DFT results

Compound & Space group & Functional & Result \\
\hline
Sr5CaGeO8 & Immm & r2SCAN meta-GGA & max. Γ phonon freq. (computed cell) 503.1 cm^-1; ΔH$_{mix}$ relative to Ca$_6$GeO$_8$ (Fm-3m) and Sr$_6$GeO$_8$ (Fm-3m) 14.02 meV per atom \\
CaGeF4 & Amm2 & PET-MAD-S 1.6 (machine-learned potential) & compression modulus 67 GPa \\
ScYS$_3$ & R3c & BLYP & directionally averaged hole effective mass (harmonic mean) 0.609 m₀ \\
cubic Ar(110)/tetragonal HfO$_2$(100) junction, fit 3 & - & r2SCAN+rVV10 with HSE06 band edges & VBM of Ar relative to HfO$_2$ -4.63 eV; CBM of Ar relative to HfO$_2$ -0.523 eV \\